| compound | symmetry | case | functional | highest power factor over relaxation time (with a coefficient of at least 100 microvolt per K, 300 K) [×10¹⁰ W/(m K² s)] |
|---|---|---|---|---|
| SnAl2S4 | Cccm, No. 66 | mobile holes (h⁺) | HSE06+SOC | 3.5 |